LaMg2H7 [P41212] by r2SCAN meta-GGA → elastic constant (C11) 129 GPa, elastic constant (C12) 44.3 GPa, elastic constant (C13) 35.1 GPa, elastic constant (C33) 121 GPa, elastic constant (C44) 44.6 GPa, elastic constant (C66) 65.5 GPa
La5Ir2O12 [C2/m] by r2SCAN meta-GGA → elastic constant (C11) 241 GPa, elastic constant (C12) 100 GPa, elastic constant (C13) 102 GPa, elastic constant (C22) 260 GPa, elastic constant (C23) 92.5 GPa, elastic constant (C33) 190 GPa
La1 Pt1 Sn1 [P-62m] by r2SCAN meta-GGA → elastic constant (C11) 154 GPa, elastic constant (C12) 58.4 GPa, elastic constant (C13) 80.0 GPa, elastic constant (C33) 166 GPa, elastic constant (C44) 51.3 GPa
Ag1 Ba1 F6 Zn1 [C2] by r2SCAN meta-GGA → elastic constant (C46) -7.2 GPa
ScO₂ (scandium dioxide) [C2/m] by r2SCAN meta-GGA → elastic constant (C44) 112 GPa, elastic constant (C55) 135 GPa, elastic constant (C66) 86.8 GPa, elastic constant (C15) -47.8 GPa, elastic constant (C25) 19.0 GPa, elastic constant (C35) 2.3 GPa
Al1 Sb1 Ti4 [C2/m] by r2SCAN meta-GGA → elastic constant (C11) 206 GPa, elastic constant (C12) 96.0 GPa, elastic constant (C13) 75.0 GPa, elastic constant (C22) 176 GPa, elastic constant (C23) 94.4 GPa, elastic constant (C33) 195 GPa
C14H12MnNO3 [P-1] by r²SCAN+rVV10 → elastic constant (C45) 0.7 GPa, elastic constant (C46) -1.3 GPa, elastic constant (C56) -0.3 GPa
Ag1 La3 O1 [Cmcm] by r²SCAN+rVV10 → elastic constant (C11) 90.3 GPa, elastic constant (C12) 42.5 GPa, elastic constant (C13) 50.4 GPa, elastic constant (C22) 81.4 GPa, elastic constant (C23) 43.4 GPa, elastic constant (C33) 95.5 GPa
Co1 Pd1 Rh1 [Cmcm] by r2SCAN meta-GGA → elastic constant (C11) 361 GPa, elastic constant (C12) 103 GPa, elastic constant (C13) 157 GPa, elastic constant (C22) 318 GPa, elastic constant (C23) 182 GPa, elastic constant (C33) 310 GPa
BaAuAs2 [Cmcm] by r²SCAN+rVV10 → elastic constant (C11) 95.5 GPa, elastic constant (C12) 49.8 GPa, elastic constant (C13) 53.8 GPa, elastic constant (C22) 113 GPa, elastic constant (C23) 41.4 GPa, elastic constant (C33) 116 GPa
Ba1 Ni2 Sb2 [C2/m] by r2SCAN meta-GGA → elastic constant (C11) 62.1 GPa, elastic constant (C12) 28.9 GPa, elastic constant (C13) 31.4 GPa, elastic constant (C22) 132 GPa, elastic constant (C23) 60.5 GPa, elastic constant (C33) 95.7 GPa
Ge12 Pd4 Sr1 [Im-3] by r2SCAN meta-GGA → elastic constant (C11) 127 GPa, elastic constant (C12) 82.9 GPa, elastic constant (C44) 4.8 GPa
As1 Bi1 Cu1 O5 [P-1] by r2SCAN meta-GGA → elastic constant (C45) 3.2 GPa, elastic constant (C46) 5.9 GPa, elastic constant (C56) 8.6 GPa
LiHoO2 [P21/c] by r2SCAN meta-GGA → elastic constant (C46) -0.5 GPa
B2 Ca1 H16 N4 [C2/m] by r²SCAN+rVV10 → elastic constant (C46) 2.2 GPa
Al3 Au1 Hf3 Ni1 Pd1 [P-6] by r2SCAN meta-GGA → elastic constant (C11) 242 GPa, elastic constant (C12) 81.8 GPa, elastic constant (C13) 143 GPa, elastic constant (C33) 171 GPa, elastic constant (C44) 105 GPa
BaMoF6 [P-1] by r²SCAN+U → elastic constant (C44) 35.2 GPa, elastic constant (C55) 29.4 GPa, elastic constant (C66) 32.1 GPa, elastic constant (C14) 8.2 GPa, elastic constant (C15) -2.5 GPa, elastic constant (C16) -0.9 GPa
Rh1 S1 Sn1 [P2₁/c] by r2SCAN meta-GGA → elastic constant (C46) -18.3 GPa
Ba4 Ga2 Zn3 [C2/m] by r2SCAN meta-GGA → elastic constant (C46) -1.7 GPa
Ni1 O6 Se1 Zn2 [C2/c] by r²SCAN+U → elastic constant (C11) 249 GPa, elastic constant (C12) 96.7 GPa, elastic constant (C13) 103 GPa, elastic constant (C22) 292 GPa, elastic constant (C23) 123 GPa, elastic constant (C33) 307 GPa
Cd1 S1 Se1 Zn1 [P3m1] by r2SCAN meta-GGA → elastic constant (C11) 84.8 GPa, elastic constant (C12) 45.1 GPa, elastic constant (C13) 41.3 GPa, elastic constant (C33) 120 GPa, elastic constant (C44) 18.2 GPa, elastic constant (C14) -0.6 GPa
MnCu8Zn2 [P-1] by r2SCAN meta-GGA → elastic constant (C44) 53.4 GPa, elastic constant (C55) 63.5 GPa, elastic constant (C66) 48.5 GPa, elastic constant (C14) 3.3 GPa, elastic constant (C15) 7.2 GPa, elastic constant (C16) -26.6 GPa
B3 Nb1 V1 [Cmcm] by r2SCAN meta-GGA → elastic constant (C44) 231 GPa, elastic constant (C55) 273 GPa, elastic constant (C66) 229 GPa
Ca4 Cu3 Zn1 [Pmm2] by r2SCAN meta-GGA → elastic constant (C11) 49.7 GPa, elastic constant (C12) 28.9 GPa, elastic constant (C13) 31.9 GPa, elastic constant (C22) 66.6 GPa, elastic constant (C23) 30.7 GPa, elastic constant (C33) 45.7 GPa
Ba2 Ga3 Pt4 Zn1 [P-4m2] by r2SCAN meta-GGA → elastic constant (C11) 135 GPa, elastic constant (C12) 55.6 GPa, elastic constant (C13) 83.4 GPa, elastic constant (C33) 121 GPa, elastic constant (C44) 32.9 GPa, elastic constant (C66) 3.4 GPa
Ga1 In1 Se3 [Cmc2₁] by r²SCAN+rVV10 → elastic constant (C11) 96.9 GPa, elastic constant (C12) 19.7 GPa, elastic constant (C13) 26.8 GPa, elastic constant (C22) 37.9 GPa, elastic constant (C23) 10.9 GPa, elastic constant (C33) 108 GPa
Ni1 Pt2 [I4/mmm] by r2SCAN meta-GGA → elastic constant (C11) 409 GPa, elastic constant (C12) 148 GPa, elastic constant (C13) 202 GPa, elastic constant (C33) 308 GPa, elastic constant (C44) 118 GPa, elastic constant (C66) 81.0 GPa
Mn1 O8 Se2 Sr1 [R-3] by r²SCAN+U → elastic constant (C11) 107 GPa, elastic constant (C12) 48.4 GPa, elastic constant (C13) 37.8 GPa, elastic constant (C33) 71.5 GPa, elastic constant (C44) 34.2 GPa, elastic constant (C14) 10.9 GPa
O3 Pb1 Rb2 [Pnma] by r2SCAN meta-GGA → elastic constant (C11) 109 GPa, elastic constant (C12) 15.4 GPa, elastic constant (C13) 31.9 GPa, elastic constant (C22) 71.8 GPa, elastic constant (C23) 31.8 GPa, elastic constant (C33) 59.8 GPa
Bi1 Sb1 Sr2 Zn1 [Cmc2₁] by r²SCAN+rVV10 → elastic constant (C11) 82.3 GPa, elastic constant (C12) 27.2 GPa, elastic constant (C13) 26.1 GPa, elastic constant (C22) 62.8 GPa, elastic constant (C23) 25.2 GPa, elastic constant (C33) 41.6 GPa
Ca1 O4 Rh2 [Pnma] by r2SCAN meta-GGA → elastic constant (C44) 99.3 GPa, elastic constant (C55) 67.4 GPa, elastic constant (C66) 73.4 GPa
CaNi2In2 [C2/m] by r2SCAN meta-GGA → elastic constant (C44) 44.6 GPa, elastic constant (C55) 26.6 GPa, elastic constant (C66) 23.4 GPa, elastic constant (C15) -4.3 GPa, elastic constant (C25) 2.7 GPa, elastic constant (C35) -12.7 GPa